First-principles data

compound & space group & case & theory & longest H–X distance (X = first-shell neighbor) [Å] & relative volume variation [%] \\
\hline
C14H4S12 & P-1 & at p = 6 GPa & HSE06+D3 & 1.082 & -23.77 \\